SbP3O9 (Cc) by r²SCAN → Ps 8.9 μC/cm², ferroelectric switching barrier (upper bound) 34.8 meV/atom, polar double-well depth (upper bound) 34.8 meV/atom, upper limit of the intrinsic coercive field 88.4 MV/cm, energy difference ΔE (non-polar reference minus polar structure) 34.8 meV/atom
PNF2 (Cmc21) by r²SCAN+rVV10 → Ps 2.6 μC/cm², ferroelectric switching barrier (upper bound) 19.0 meV/atom, polar double-well depth (upper bound) 16.3 meV/atom, energy difference ΔE (non-polar reference minus polar structure) 16.3 meV/atom
Ca2AlVO5 (Cm) by r²SCAN+U → Ps 39.2 μC/cm², ferroelectric switching barrier (upper bound) 112 meV/atom
Mg2FeTaO6 (R3) by r²SCAN+U → Ps 88.5 μC/cm², ferroelectric switching barrier (upper bound) 79.9 meV/atom, polar double-well depth (upper bound) 47.9 meV/atom, upper limit of the intrinsic coercive field 47.3 MV/cm, energy difference ΔE (non-polar reference minus polar structure) 47.9 meV/atom